Simulation summary

Q: What does DFT-r2SCAN give for tetragonal Ti2NiIrCu2Al2 in P-4m2, tetragonal?
A: The DOS at the Fermi level is 0.64 per eV per atom.

Task: estimate the DFT-r2SCAN result for monoclinic KNd2NbO6 in C2/m, monoclinic (at 600 K).
Answer: heat-carrier mean free path (median) 16 nm, median phonon group velocity (heat-carrying modes) 2.7 km s⁻¹ and τ_median of heat-conducting phonons 5.1 ps

Q: What does DFT-HSE06 give for monoclinic Ag2ZnGeSeS3 in Cm, monoclinic?
A: The theoretical bandgap energy is 1.44 eV.

Q: What does DFT-PBEsol give for trigonal Ga4B2As3Sb3 in P3m1, trigonal?
A: The Hill-averaged shear modulus GH is 32.51 GPa, the Hill-averaged Young's modulus is 83.85 GPa, the second-order elastic constant C11 is 99.15 GPa, the second-order elastic constant C12 is 48.80 GPa, the second-order elastic constant C13 is 38.80 GPa and the second-order elastic constant C33 is 153.8 GPa.

Q: What does MACE-MPA-0 (machine-learned potential) give for KNbSe3 in R-3 (remark: doubtful; without LO-TO splitting)?
A: The highest optical phonon frequency at Γ is 230 1/cm.

Task: estimate the DFT-r2SCAN result for hexagonal Sc3Zr3RuBi2 in P-62m, hexagonal.
Answer: PDOS(EF) of scandium 3d orbitals per eV per atom of Sc 1.18, PDOS(EF) of zirconium 4d orbitals per eV per atom of Zr 1.40, PDOS(EF) of ruthenium 4d orbitals per eV per atom of Ru 0.76, PDOS(EF) of bismuth 6s orbitals per eV per atom of Bi 0.008 and PDOS(EF) of bismuth 6p orbitals per eV per atom of Bi 0.16

Q: What does DFT-r2SCAN give for the (10-10) surface of Ti4SnN3 in P63/mmc?
A: The work function Φ is 3.18 eV.

Q: What does r2SCAN+U give for hexagonal Cu5FeSc6O13 in P-6m2, hexagonal (remark: the magnetic order is undecided)?
A: The magnetization M is 0.07 μB per atom.

Q: What does r2SCAN+rVV10 shifted to the HSE06 gap give for tetragonal Ba4Sb2O in I4mm, tetragonal?
A: The theoretical offset of the absorption onset above the band gap is 0.03 eV, the E_onset (direct absorption, α = 10/μm) is 2.09 eV, the direct-transition absorption coefficient α(589 nm) is 10 per μm and the ideal PCE at 0.5 μm absorber thickness (direct transitions only) is 31.8 %.

Task: estimate the DFT-HSE06 result for O_N in tetragonal BaZrN2 in P4/nmm, tetragonal (site 2c at 0.25 0.25 0.68).
Answer: E(+/0) - E_VBM 2.07 eV and E_CBM - E(+/0) 0.00 eV

Task: estimate the HSE06+SOC result for hole transport in triclinic HfTi3O8 in P-1, triclinic.
Answer: Seebeck coefficient (1e+18 cm⁻³ doping, 300 K) 642 uV/K, Seebeck coefficient (1e+19 cm⁻³ doping, 300 K) 446 uV/K, Seebeck coefficient (1e+20 cm⁻³ doping, 300 K) 261 uV/K and Seebeck coefficient (1e+21 cm⁻³ doping, 300 K) 114 uV/K

Q: What does DFT-HSE06 give for tetragonal Ca2Ge7O16 in P-4b2, tetragonal?
A: The formation enthalpy is -2.00 eV per atom.

Task: estimate the r2SCAN+rVV10 result for Im-3m Fe(110) on Ia-3 La2O3(110).
Answer: shortest film–substrate distance 2.00 Å and potential step due to the interface dipole 3.57 eV

Task: estimate the DFT-r2SCAN result for cubic Zn8As5P in F-43m, cubic.
Answer: mean atomic volume 20.2 Å³ per atom

Q: What does DFT-r2SCAN give for cubic Cd4SiGeO8 in F-43m, cubic?
A: The density ρ is 6.638 g/cm³, the average nearest-neighbor distance is 1.881 Å, the a-axis lattice constant is 8.788 Å and the average Cd-site bond length (6 nearest neighbors) is 2.308 Å.

Task: estimate the r2SCAN+rVV10 with HSE06 band edges result for Cr_Ga in monoclinic Sr2GaSiP in P2_1/m, monoclinic (in the growth that favours it most).
Answer: energy of formation for net charge +2 with the electron chemical potential at the VBM 1.95 eV, energy of formation for net charge +1 with the electron chemical potential at the VBM 1.50 eV, energy of formation for net charge 0 with the electron chemical potential at the VBM 1.28 eV and energy of formation for net charge -1 with the electron chemical potential at the VBM 1.69 eV

Task: estimate the DFT-r2SCAN result for tetragonal YScPd2 in P4/mmm, tetragonal.
Answer: DOS at the Fermi level 0.59 per eV per atom

Q: What does DFT-r2SCAN give for tetragonal Hf2Pt3Ag in P4mm, tetragonal?
A: The density of states at the Fermi energy including spin-orbit interaction is 0.29 per eV per atom.

Task: estimate the r2SCAN+rVV10 result for C10H14S2 in C2/c.
Answer: E_hull 100 meV per atom, energy of cohesion 4.53 eV per atom and density ρ 1.32 g/cm³

Task: estimate the DFT-r2SCAN result for hexagonal Ca2CuZn2As3 in P6_3/mmc, hexagonal.
Answer: effective mass of electrons in the (001) plane 0.12 m_e and effective electron mass in the c direction 15 m_e

Task: estimate the r2SCAN+rVV10 result for amorphous aluminum silicon boron oxynitride (Al0.49Si0.33B0.18O0.85N0.543) (remark: a learned potential made the glass).
Answer: density ρ 2.837 g/cm³, Young's modulus 156.978 GPa, average number of nearest neighbors per cation 4.004, bond length (mean) 1.735 Å and formation energy -2.216 eV per atom

Task: estimate the r2SCAN+U result for triclinic LiNi3(PO4)2 in P-1, triclinic.
Answer: largest site-resolved magnetic moment 1.71 μ_B, Js 0.00 T and energy gain of the FM state over the most stable alternative spin configuration -3.3 meV per magnetic atom

Task: estimate the LAK result for beta-NaFeO2.
Answer: spin magnetic moment of Fe 3.65 μ_B
Experimentally, it has an ordered moment of 4.2 μB (β, for Fe, 290 K).

Q: What does DFT-HSE06 give for triclinic C13H22O in P-1, triclinic?
A: The theoretical bandgap energy is 6.16 eV.

Q: What does DFT-r2SCAN give for cubic NbMnRuZn in F-43m, cubic?
A: The interband contribution to ε2 at 3 eV is 25 and the interband contribution to ε2 at 5 eV is 10.

Task: estimate the DFT-r2SCAN result for cubic Co3NiSi8 in Pm-3m, cubic.
Answer: average energy of a set of vacancies 1.98 eV

Q: What does r2SCAN+D3(BJ) give for trigonal RaAs2O6 in P-31m, trigonal?
A: The hole eff. mass (directional harmonic avg.) is 2.138 m_e.

Q: What does DFT-PBEsol give for tetragonal Mn3Ge in I4/mmm, tetragonal (+1% biaxial strain in the (100) plane, other dimensions held) (remark: not the ground state)?
A: The magnetization M is 1.18 μB per atom.
In experiments on unstrained Mn3Ge (D0_22, I4/mmm), the saturation moment per atom is 0.23 μB (298 K, composition Mn3.4Ge).

Q: What does DFT-r2SCAN give for tetragonal Ni7AlSn2As2 in I4/mmm, tetragonal?
A: The CIELAB lightness L* is 83, the a* is -1, the b* coordinate in CIELAB colour space is 3 and the C*ab is 3.

Task: estimate the DFT-r2SCAN result for orthorhombic SrTb2S4 in Pnma, orthorhombic.
Answer: square root of the a-axis mean-square displacement of Sr at 298 K 0.113 Å, RMS atomic displacement (Sr, b axis, 298 K) 0.091 Å, 298 K rms displacement ⟨u_c²⟩^(1/2) of strontium atoms 0.101 Å, square root of the a-axis mean-square displacement of Tb at 298 K 0.093 Å, RMS atomic displacement (Tb, b axis, 298 K) 0.079 Å and 298 K rms displacement ⟨u_c²⟩^(1/2) of terbium atoms 0.086 Å

Task: estimate the r2SCAN+rVV10 result for ZnCl2 in P21/c.
Answer: theoretical bandgap energy 4.60 eV

Task: estimate the DFT-HSE06 result for rhombohedral Bi2Se3 in R-3m, rhombohedral (remark: with a gap too narrow to bar tunnelling).
Answer: n-channel DIBL coefficient 166 mV/V and NMOS subthreshold slope 85 mV per decade